Calculated properties

Task: estimate the r²SCAN+rVV10 shifted to the HSE06 gap result for Sn2CaRb2S4 (No. 12).
Answer: theoretical E_onset − Eg 0.13 eV, α_dir(589 nm) 10 per μm and limiting efficiency of a 0.5-micrometre-thick solar cell based on the direct absorption spectrum 27.9 %